Computed values

formula & symmetry & theory & result \\
\hline
In(SH)S & P3m1 & r2SCAN meta-GGA & unit-cell volume 80.76 Å³; number of formula units Z 1 \\
NaBrO2 & P21/c & r2SCAN meta-GGA & unit-cell volume (Z = 4) 269.3 Å³; volume per atom 16.83 Å³ \\
TiPtSi & Pnma & r2SCAN meta-GGA & unit-cell volume 177.0 Å³; number of formula units Z 4 \\
MgBeO2 & Cm & MS0 & unit-cell volume (Z = 4) 146.7 Å³ \\
CaMg$_{2}$Pt$_{3}$ & P4/mmm & HSE12 & unit-cell volume (6 atoms) 101.7 Å³ \\
AuPd$_{2}$In$_{3}$ & P4/mmm & SG4 & unit-cell volume 107.3 Å³; number of atoms in the cell 6 \\
GaAlNAs & R3m & GGA-PBEsol & unit-cell volume (hexagonal axes) 198.1 Å³; number of atoms in the cell 12 \\
Ca$_{2}$Ir$_{2}$Ga & Immm & PET-OMAD-S (machine-learned potential) & unit-cell volume (10 atoms) 199.3 Å³ \\
Y$_{5}$Mg$_{4}$Hf & P4/mmm & r2SCAN meta-GGA & unit-cell volume (Z = 1) 275.7 Å³; volume per atom 27.57 Å³ \\
K$_{2}$InAs & P6$_{3}$/mmc & PET-MAD-S 1.6 (machine-learned potential) & unit-cell volume (8 atoms) 257.0 Å³; volume per atom 32.12 Å³ \\
Cd3Zn2Se5 & I-4m2 & r2SCAN meta-GGA & unit-cell volume 526.0 Å³; number of formula units Z 2 \\
La3Mg2Ag & Cmmm & r2SCAN meta-GGA & unit-cell volume (Z = 2) 361.4 Å³ \\
Mg$_{2}$VF$_{6}$ & P4$_{2}$/mnm & r2SCAN+U & unit-cell volume 205.2 Å³; number of formula units Z 2 \\
InGaN$_{2}$ & Pna2$_{1}$ & r2SCAN meta-GGA & unit-cell volume (16 atoms) 213.0 Å³ \\
RbTaO$_{3}$ & Amm2 & r2SCAN meta-GGA & unit-cell volume (Z = 2) 133.1 Å³ \\
rock-salt HfC & - & GGA-PBE & unit-cell volume 100.3 Å³; number of formula units Z 4 \\
TiV2Mo & Fm-3m & WC & unit-cell volume (Z = 4) 230.7 Å³ \\
Na$_{2}$HgGe & Cmcm & r2SCAN+rVV10 & unit-cell volume 395.8 Å³; number of formula units Z 4 \\
Mn$_{2}$CoNi$_{12}$ & C2/m & r2SCAN meta-GGA & unit-cell volume 328.7 Å³; number of atoms in the cell 30 \\
Cu$_{3}$Ga$_{3}$Al & P3m1 & r2SCAN meta-GGA & unit-cell volume 105.2 Å³; number of atoms in the cell 7 \\
NaMgBi & P63mc & r2SCAN meta-GGA & unit-cell volume 669.4 Å³; number of atoms in the cell 24 \\
Cu$_{8}$Ge & I4/mmm & GGA-PBEsol & unit-cell volume (Z = 2) 212.1 Å³; volume per atom 11.78 Å³ \\
Cs$_{2}$PtSe$_{12}$ & P2$_{1}$3 & r2SCAN+rVV10 & unit-cell volume 1989 Å³; number of atoms in the cell 60; volume per atom 33.15 Å³ \\
AgFeCrF$_{7}$ & Cc & r2SCAN+rVV10 & unit-cell volume 497.2 Å³; number of formula units Z 4 \\